Simulation summary

Ag2GeF8 (C2/m) by r2SCAN+rVV10 => net magnetization 0.00 μ_B/atom
K<sub>3</sub>Ce(PO<sub>4</sub>)<sub>2</sub> (No. 11) by r2SCAN+U => net magnetization 0.07 μ_B/atom
Be<sub>8</sub>BPO<sub>6</sub>N<sub>4</sub> (No. 4) by r2SCAN+rVV10 => net magnetization 0.00 μ_B/atom
monoclinic Na₂ScCrSe₄ (P2/m), moments aligned in the same direction by AM05 => net magnetization 0.38 μ_B/atom
SnVO<sub>4</sub> (No. 109) by r2SCAN+U => net magnetization 0.00 μ_B/atom
YGa<sub>3</sub> (No. 194) by r2SCAN meta-GGA => net magnetization 0.00 μ_B/atom
Ba<sub>2</sub>Sr<sub>2</sub>La<sub>2</sub>Cu<sub>6</sub>O<sub>13</sub> (No. 42) by r2SCAN meta-GGA => net magnetization 0.00 μ_B/atom
AgCrF<sub>4</sub> (No. 53) by r2SCAN+U => net magnetization 0.00 μ_B/atom
Mn<sub>4</sub>Co<sub>8</sub>Ge<sub>3</sub>Si (No. 166) by r2SCAN meta-GGA => net magnetization 1.25 μ_B/atom
Sr2NiWO6 (C2/m) by r2SCAN+U => net magnetization 0.00 μ_B/atom
Ti<sub>6</sub>CuAl (No. 187) by r2SCAN meta-GGA => net magnetization 0.00 μ_B/atom
Y<sub>3</sub>Pt<sub>5</sub>Se (No. 139) by r2SCAN meta-GGA => net magnetization 0.00 μ_B/atom
MgMn<sub>2</sub>O<sub>3</sub> (No. 71) by vdW-DF-cx (remark: not the ground state) => net magnetization 1.62 μ_B/atom
CuMg<sub>9</sub>O<sub>10</sub> (No. 12) by r2SCAN meta-GGA => net magnetization 0.00 μ_B/atom
Cu<sub>3</sub>GaO<sub>6</sub> (No. 12) by r2SCAN meta-GGA => net magnetization 0.00 μ_B/atom
CuAlTe<sub>2</sub> (No. 122) by HSE06+D3 => net magnetization 0.00 μ_B/atom